Calculated properties

Crystal  Space group  Case  Method  Remark  Result
monoclinic Hf3O3N2  Cm  sulfur incorporated on the nitrogen sublattice (S_N), Wyckoff position 2a (0.62, 0, 0.69)  r²SCAN with HSE06 band edges  -  trap level Et − Ev (2-/+) 3.90 eV
BaAl4O7  Pnma  interstitial H  r²SCAN with HSE06 band edges  further charges may be stable  trap level Et − Ev (-/+) 4.23 eV; trap depth Ec − Et (-/+) 1.80 eV
CaAl2Si2-type Mg2BaAs2  P-3m1  aluminum incorporated on the magnesium sublattice (Al_Mg)  hybrid DFT (HSE06)  -  trap level Et − Ev (0/+) 1.64 eV; trap depth Ec − Et (0/+) 0.03 eV
c-boron nitride  -  sulfur–sulfur complex (S_N–S_N)  DFT (r2SCAN)  -  trap level Et − Ev (0/2+) 4.54 eV
orthorhombic Cu2AgPS4  Pmn21  missing silver atom (v_Ag)  r²SCAN with HSE06 band edges  -  trap level Et − Ev (-/0) 0.11 eV; trap depth Ec − Et (-/0) 2.31 eV
monoclinic In2MoO10Te2  P21/c  fluorine incorporated on the oxygen sublattice (F_O), Wyckoff position 4e at (0.08, 0.05, 0.33)  hybrid DFT (HSE06)  -  trap level Et − Ev (0/+) 3.36 eV; trap depth Ec − Et (0/+) 0.56 eV; trap level Et − Ev (-/0) 3.74 eV; trap depth Ec − Et (-/0) 0.18 eV
wolframite-type magnesium tungstate  -  nitrogen incorporated on the oxygen sublattice (N_O), Wyckoff position 4g (0.28, 0.39, 0.06)  r²SCAN with HSE06 band edges  further charges may be stable  trap level Et − Ev (+/3+) 1.47 eV; trap depth Ec − Et (+/3+) 3.38 eV; trap level Et − Ev (0/+) 1.58 eV; trap depth Ec − Et (0/+) 3.26 eV; trap level Et − Ev (-/0) 2.22 eV; trap depth Ec − Et (-/0) 2.62 eV
monoclinic gallium telluride  C2/m  fluorine incorporated on the tellurium sublattice (F_Te), lattice site 4i, frac. coords [0.04, 0, 0.33]  r²SCAN+rVV10 with HSE06 band edges  -  trap level Et − Ev (-/+) 0.62 eV; trap depth Ec − Et (-/+) 1.06 eV; trap level Et − Ev (3-/-) 1.50 eV; trap depth Ec − Et (3-/-) 0.18 eV
hexagonal lanthana  P-3m1  vacancy–strontium complex (v_O–Sr_La)  PBE0  -  trap level Et − Ev (0/+) 4.24 eV; trap level Et − Ev (-/0) 4.73 eV; trap level Et − Ev (3-/-) 5.58 eV
orthorhombic Tb2S3 (terbium(III) sulfide)  Pnma  zirconium incorporated on the terbium sublattice (Zr_Tb), 4c site (0.01, 0.25, 0.19)  r²SCAN with HSE06 band edges  4f levels left out  trap level Et − Ev (0/+) 1.30 eV; trap depth Ec − Et (0/+) 0.02 eV
triclinic FeSi4As4  P1  selenium incorporated on the arsenic sublattice (Se_As), Wyckoff position 1a (0.16, 0.02, 0.31)  hybrid DFT (HSE06)  -  trap level Et − Ev (0/+) 1.71 eV; trap depth Ec − Et (0/+) 0.03 eV
orthorhombic Zr3O3N2  Cmcm  interstitial zirconium (Zr_i)  hybrid DFT (HSE06)  further charges may be stable  trap level Et − Ev (3+/4+) 2.54 eV; trap depth Ec − Et (3+/4+) 1.54 eV; trap level Et − Ev (2+/3+) 2.93 eV; trap depth Ec − Et (2+/3+) 1.15 eV; trap level Et − Ev (+/2+) 2.97 eV; trap depth Ec − Et (+/2+) 1.11 eV